Computed values

Task: estimate the revPBE result for tetragonal LaCuOSe (P4/nmm, tetragonal).
Answer: unit cell volume (8 atoms) 150.9 Å³

Task: estimate the r2SCAN meta-GGA result for tetragonal ScZr2Nb5Cu4 (P4/mmm, tetragonal).
Answer: unit cell volume 203.9 Å³, number of atoms in the cell 12 and volume per atom 16.99 Å³

Q: What does r2SCAN meta-GGA give for trigonal La3Mg2In (P-3m1, trigonal)?
A: The unit cell volume is 187.1 Å³, the number of formula units Z is 1 and the volume per atom is 31.19 Å³.

Task: estimate the DFT (PBE) result for matlockite-type BaFI (P4/nmm, tetragonal).
Answer: unit cell volume (Z = 2) 174.7 Å³

Q: What does rev-vdW-DF2 give for monoclinic HgGaCl4 (C2/m, monoclinic)?
A: The unit cell volume is 722.4 Å³ and the number of atoms in the cell is 24.

Task: estimate the r2SCAN meta-GGA result for monoclinic Pd2Cu2Sn (C2/m, monoclinic).
Answer: unit cell volume (10 atoms) 148.0 Å³ and volume per atom 14.80 Å³

Task: estimate the DFT-LDA result for cubic Ta (Im-3m, cubic).
Answer: unit cell volume 34.67 Å³, number of atoms in the cell 2 and volume per atom 17.33 Å³

Task: estimate the r2SCAN meta-GGA result for tetragonal LaGaGe (I41md, tetragonal).
Answer: unit cell volume 281.1 Å³, number of atoms in the cell 12 and volume per atom 23.43 Å³

Task: estimate the PBE+U result for monoclinic CoF3 (C2/c, monoclinic).
Answer: unit cell volume (Z = 4) 213.1 Å³ and volume per atom 13.32 Å³

Q: What does r2SCAN meta-GGA give for rhombohedral Sr2MgRhO6 (R-3, rhombohedral)?
A: The unit cell volume (hexagonal axes) is 362.6 Å³, the number of formula units Z is 3 and the volume per atom is 12.09 Å³.

Task: estimate the r2SCAN meta-GGA result for orthorhombic Mo3Ni11C2 (Cmmm, orthorhombic).
Answer: unit cell volume 357.4 Å³ and number of formula units Z 2

Task: estimate the CHGNet 0.3.0 (machine-learned potential) result for monoclinic Fe2Te3O12 (P21/c, monoclinic) (remark: not the ground state).
Answer: unit cell volume 1091 Å³ and number of formula units Z 4

Task: estimate the r2SCAN meta-GGA result for tetragonal PrNiBC (P4/nmm, tetragonal).
Answer: unit cell volume 107.0 Å³, number of atoms in the cell 8 and volume per atom 13.38 Å³

Task: estimate the DFT (PBEsol) result for Ga3ScO6 (Cm).
Answer: unit cell volume 211.1 Å³ and number of formula units Z 2

Q: What does r2SCAN+rVV10 give for Na2MgBr2Cl2 (Pbam)?
A: The unit cell volume (Z = 2) is 335.2 Å³.

Task: estimate the r2SCAN meta-GGA result for tetragonal NaBaTi2O6 (P4/mmm, tetragonal).
Answer: unit cell volume (Z = 1) 121.7 Å³

Q: What does r2SCAN meta-GGA give for tetragonal TaW6Mo (P4/mmm, tetragonal)?
A: The unit cell volume is 128.7 Å³ and the number of formula units Z is 1.

Q: What does r2SCAN+rVV10 give for AlSiSe3 (P-31m)?
A: The unit cell volume (Z = 2) is 228.0 Å³.

Q: What does r2SCAN meta-GGA give for orthorhombic La2RhSi (Amm2, orthorhombic)?
A: The unit cell volume is 200.8 Å³, the number of formula units Z is 2 and the volume per atom is 25.10 Å³.

Task: estimate the r2SCAN meta-GGA result for triclinic Au2TaF3 (P1, triclinic).
Answer: unit cell volume 1238 Å³, number of formula units Z 13 and volume per atom 15.87 Å³

Task: estimate the r2SCAN meta-GGA result for triclinic TaNbAs4 (P1, triclinic).
Answer: unit cell volume 108.8 Å³ and number of formula units Z 1

Task: estimate the DFT (PBEsol) result for hexagonal Fe2Ag3Ge (P63/mmc, hexagonal).
Answer: unit cell volume 193.4 Å³, number of formula units Z 2 and volume per atom 16.11 Å³

Task: estimate the HISS result for tetragonal Rh2ZnIn (P4/mmm, tetragonal).
Answer: unit cell volume (Z = 1) 58.60 Å³ and volume per atom 14.65 Å³

Q: What does DFT (PBEsol) give for H4MnBi3NS6 (R3)?
A: The unit cell volume (hexagonal axes) is 834.5 Å³ and the number of atoms in the cell is 45.

Q: What does AM05 give for PdPt2Sb2 (R-3m)?
A: The unit cell volume (hexagonal axes, 15 atoms) is 295.2 Å³.

Q: What does r2SCAN meta-GGA give for orthorhombic SrCaNi2P2 (Aea2, orthorhombic)?
A: The unit cell volume (24 atoms) is 469.9 Å³.

Q: What does PET-OMAD-S (machine-learned potential) give for cubic KF (Fm-3m, cubic)?
A: The unit cell volume is 149.6 Å³, the number of atoms in the cell is 8 and the volume per atom is 18.71 Å³.

Q: What does r2SCAN meta-GGA give for monoclinic CaBi2OsO8 (P2/m, monoclinic)?
A: The unit cell volume (12 atoms) is 176.5 Å³.

Q: What does r2SCAN meta-GGA give for cubic TlSb (Fm-3m, cubic)?
A: The unit cell volume (Z = 4) is 239.9 Å³.

Q: What does MACE-MPA-0 (machine-learned potential) give for orthorhombic CdMgZn2Te4 (Pmm2, orthorhombic)?
A: The unit cell volume is 261.5 Å³, the number of formula units Z is 1 and the volume per atom is 32.69 Å³.

Q: What does DFT (PBE) give for tetragonal AgCoAl (I4mm, tetragonal)?
A: The unit cell volume (Z = 2) is 84.77 Å³.

Task: estimate the r2SCAN+rVV10 result for monoclinic KNbOBr2Cl2 (C2, monoclinic).
Answer: unit cell volume (14 atoms) 361.2 Å³